Computed values

Compound & Space group & Theory & Result \\
\hline
Pm-Eu compound Pm2Eu & I4/mmm, No. 139 & r2SCAN meta-GGA & unit cell volume 219.8 Å³; number of formula units Z 2 \\
Mg-Zr-Pt-Ag compound MgZrPtAg & F-43m, No. 216 & optB86b-vdW & volume of the conventional unit cell 286.4 Å³; number of atoms in the cell 16 \\
Y-Ir-Pd-Tl compound Y3IrPd2Tl3 & P-62m, No. 189 & r2SCAN meta-GGA & unit cell volume 199.3 Å³; number of formula units Z 1 \\
cubic LaAlO3 & - & MS2 & unit cell volume 54.28 Å³; number of formula units Z 1 \\
Mg-Ni-Bi compound MgNi2Bi & Fm-3m, No. 225 & r2SCAN+rVV10 & cell volume (16 atoms) 246.1 Å³ \\
Pt-Ni compound Pt8Ni & I4/mmm, No. 139 & EAM (force field) & cell volume V (18 atoms) 261.6 Å³; volume per atom 14.53 Å³ \\
Mn4AsBr5 & I-4, No. 82 & r2SCAN+U+rVV10 & cell volume V 506.2 Å³; number of atoms in the cell 20 \\
GaInPSb & R3m & DFT (PBEsol) & unit cell volume (hexagonal axes, 12 atoms) 322.7 Å³; volume per atom 26.89 Å³ \\
ZrGeTe4 & Cmc21, No. 36 & PBE+D3(BJ) & volume of the unit cell 679.8 Å³; number of formula units Z 4 \\
yttrium scandium nitride YScN2 & I41/amd, No. 141 & DFT (PBEsol) & volume of the conventional unit cell 204.4 Å³; number of formula units Z 4; volume per atom 12.78 Å³ \\
barium nickel silicide BaNi3Si & P4/nmm, No. 129 & r2SCAN meta-GGA & cell volume V (Z = 2) 170.4 Å³; volume per atom 17.04 Å³ \\
barium strontium tungsten nitride Ba2SrWN4 & Pmn21, No. 31 & r2SCAN meta-GGA & conventional cell volume 342.7 Å³; number of formula units Z 2 \\
indium aluminum gallium selenide In6AlGaSe8 & Amm2, No. 38 & MACE-MPA-0 (machine-learned potential) & unit-cell volume 941.7 Å³; number of atoms in the cell 32 \\
Pd-Cu-Ga compound Pd3CuGa2 & P4/mmm, No. 123 & PET-OMat-S (machine-learned potential) & volume of the unit cell 87.07 Å³; number of formula units Z 1 \\
melilite-type Na2LiBe2F7 & - & HSE06 hybrid DFT & unit cell volume (Z = 2) 280.3 Å³ \\
Cd2SeTe & R3m, No. 160 & MACE-MPA-0 (machine-learned potential) & unit-cell volume (hexagonal axes) 400.8 Å³; number of formula units Z 3 \\